Calculated properties

At the r²SCAN level, Mn$_{4}$SiAsP$_{2}$ (Pmm2) shows an energy above hull of 47 meV/atom, a cohesive energy of 3.83 eV/atom, a states at Fermi level of 0.28 per eV per atom, an unenhanced Sommerfeld coefficient of 5.28 mJ/(mol K²) and a density of 5.38 g/cm³.
According to r²SCAN, Ba2PtAg2 (C2/m) has an energy above hull of 62 meV/atom, a cohesive energy of 3.57 eV/atom, a states at Fermi level of 0.44 per eV per atom, an unenhanced Sommerfeld coefficient of 5.15 mJ/(mol K²), a density of 7.38 g/cm³ and a formation energy with spin-orbit coupling of -0.445 eV/atom.
At the r2SCAN+rVV10 level, GaCuTe$_{2}$ (P3m1) shows an energy above hull of 76 meV/atom, a cohesive energy of 3.29 eV/atom, a states at Fermi level of 0.18 per eV per atom, an unenhanced Sommerfeld coefficient of 1.68 mJ/(mol K²), a density of 5.95 g/cm³ and a formation energy with spin-orbit coupling of -0.237 eV/atom. In experiments on GaCuTe2 (I-42d), the cohesive energy is 3.239 eV per atom (heat of atomization) and the formation enthalpy is -168.2 kJ/mol, or -0.4358 eV/atom. In experiments on GaCuTe2 (chalcopyrite, I-42d), the density is 5.99 g/cm³.
According to r²SCAN, Zn$_{5}$Ag$_{4}$Pd (P4/mmm) has an energy above hull of 31 meV/atom, a cohesive energy of 2.44 eV/atom, a states at Fermi level of 0.27 per eV per atom, an unenhanced Sommerfeld coefficient of 6.4 mJ/(mol K²) and a density of 9.45 g/cm³.
At the r²SCAN level, V8N (P42/mnm) shows an energy above hull of 0.0 meV/atom, a cohesive energy of 5.07 eV/atom, a states at Fermi level of 0.95 per eV per atom, an unenhanced Sommerfeld coefficient of 20.25 mJ/(mol K²) and a density of 6.28 g/cm³.
At the r²SCAN level, V4Ni15Cu (P4/mmm) shows an energy above hull of 33 meV/atom, a cohesive energy of 4.76 eV/atom, a states at Fermi level of 0.64 per eV per atom, an unenhanced Sommerfeld coefficient of 30.4 mJ/(mol K²) and a density of 8.77 g/cm³.
According to r2SCAN+rVV10, BaBi2As2 (R-3m) has an energy above hull of 113 meV/atom, a cohesive energy of 3.17 eV/atom, a states at Fermi level of 0.29 per eV per atom, an unenhanced Sommerfeld coefficient of 3.45 mJ/(mol K²), a density of 7.41 g/cm³ and a formation energy with spin-orbit coupling of -0.461 eV/atom.
According to r²SCAN, Ru$_{2}$LaSi (Cmcm) has an energy above hull of 16 meV/atom, a cohesive energy of 5.93 eV/atom, a states at Fermi level of 0.56 per eV per atom, an unenhanced Sommerfeld coefficient of 5.28 mJ/(mol K²) and a density of 8.06 g/cm³.
At the r²SCAN level, Fe$_{2}$Mg$_{2}$Y$_{5}$ (Cmce) shows an energy above hull of 125 meV/atom, a cohesive energy of 3.64 eV/atom, a states at Fermi level of 0.75 per eV per atom, an unenhanced Sommerfeld coefficient of 15.93 mJ/(mol K²) and a density of 4.22 g/cm³.
According to r²SCAN, PtIr$_{3}$Rh$_{12}$ (P4/mmm) has an energy above hull of 6 meV/atom, a cohesive energy of 5.79 eV/atom, a states at Fermi level of 1.15 per eV per atom, an unenhanced Sommerfeld coefficient of 43.4 mJ/(mol K²), a density of 14.98 g/cm³ and a formation energy with spin-orbit coupling of -0.028 eV/atom.
At the r2SCAN+rVV10 level, La10Sb3Te3 (P-62m) shows an energy above hull of 31 meV/atom, a cohesive energy of 4.91 eV/atom, a states at Fermi level of 0.70 per eV per atom, an unenhanced Sommerfeld coefficient of 26.4 mJ/(mol K²), a density of 6.87 g/cm³ and a formation energy with spin-orbit coupling of -1.274 eV/atom.
At the r²SCAN level, PdAsS (P2$_{1}$3) shows an energy above hull of 0.0 meV/atom, a cohesive energy of 3.72 eV/atom, a states at Fermi level of 0.48 per eV per atom, an unenhanced Sommerfeld coefficient of 3.39 mJ/(mol K²) and a density of 6.59 g/cm³.
At the r²SCAN level, BaNi2Rh (R3m) shows an energy above hull of 58 meV/atom, a cohesive energy of 4.25 eV/atom, a states at Fermi level of 0.88 per eV per atom, an unenhanced Sommerfeld coefficient of 8.24 mJ/(mol K²) and a density of 7.08 g/cm³.
At the r²SCAN level, Cu$_{3}$Pt$_{12}$Mo (P4/mmm) shows an energy above hull of 22 meV/atom, a cohesive energy of 5.52 eV/atom, a states at Fermi level of 0.83 per eV per atom, an unenhanced Sommerfeld coefficient of 31.2 mJ/(mol K²), a density of 18.65 g/cm³ and a formation energy with spin-orbit coupling of -0.167 eV/atom.
At the r²SCAN level, InMgSc (P6$_{3}$/mmc) shows an energy above hull of 0.0 meV/atom, a cohesive energy of 3.10 eV/atom, a states at Fermi level of 0.20 per eV per atom, an unenhanced Sommerfeld coefficient of 1.38 mJ/(mol K²) and a density of 4.62 g/cm³.
According to r²SCAN, Pd$_{2}$RhSc$_{5}$ (Pbam) has an energy above hull of 38 meV/atom, a cohesive energy of 4.95 eV/atom, a states at Fermi level of 0.65 per eV per atom, an unenhanced Sommerfeld coefficient of 12.32 mJ/(mol K²) and a density of 5.79 g/cm³.
At the r²SCAN level, MgZr3Al (Cmcm) shows an energy above hull of 86 meV/atom, a cohesive energy of 4.64 eV/atom, a states at Fermi level of 0.71 per eV per atom, an unenhanced Sommerfeld coefficient of 8.40 mJ/(mol K²) and a density of 5.03 g/cm³.
At the r²SCAN level, Pt$_{4}$Ni$_{3}$Ti (I4/mmm) shows an energy above hull of 30 meV/atom, a cohesive energy of 5.65 eV/atom, a states at Fermi level of 0.96 per eV per atom, an unenhanced Sommerfeld coefficient of 18.08 mJ/(mol K²), a density of 15.39 g/cm³ and a formation energy with spin-orbit coupling of -0.464 eV/atom.
At the r²SCAN level, Mn$_{2}$CrAs$_{3}$ (P2/m) shows an energy above hull of 10 meV/atom, a cohesive energy of 3.52 eV/atom, a states at Fermi level of 0.40 per eV per atom, an unenhanced Sommerfeld coefficient of 5.64 mJ/(mol K²) and a density of 6.16 g/cm³.
According to r²SCAN, MnVTiN (I4mm) has an energy above hull of 97 meV/atom, a cohesive energy of 5.33 eV/atom, a states at Fermi level of 0.45 per eV per atom, an unenhanced Sommerfeld coefficient of 4.24 mJ/(mol K²) and a density of 5.99 g/cm³.
At the r²SCAN level, W$_{2}$VTa$_{5}$ (I4/mmm) shows an energy above hull of 62 meV/atom, a cohesive energy of 7.58 eV/atom, a states at Fermi level of 0.97 per eV per atom, an unenhanced Sommerfeld coefficient of 18.32 mJ/(mol K²), a density of 16.16 g/cm³ and a formation energy with spin-orbit coupling of -0.032 eV/atom.
According to r²SCAN, Ir$_{8}$Ni$_{2}$V (C2/m) has an energy above hull of 48 meV/atom, a cohesive energy of 6.61 eV/atom, a states at Fermi level of 0.91 per eV per atom, an unenhanced Sommerfeld coefficient of 23.5 mJ/(mol K²), a density of 19.1 g/cm³ and a formation energy with spin-orbit coupling of -0.166 eV/atom.
At the r²SCAN level, RuSr$_{3}$O$_{6}$ (P1) shows an energy above hull of 0.0 meV/atom, a cohesive energy of 5.23 eV/atom, a states at Fermi level of 0.16 per eV per atom, an unenhanced Sommerfeld coefficient of 3.9 mJ/(mol K²) and a density of 5.47 g/cm³.
At the r²SCAN level, Ni$_{2}$Ge (P6$_{3}$/mmc) shows an energy above hull of 33 meV/atom, a cohesive energy of 4.62 eV/atom, a states at Fermi level of 0.60 per eV per atom, an unenhanced Sommerfeld coefficient of 4.26 mJ/(mol K²) and a density of 9.14 g/cm³.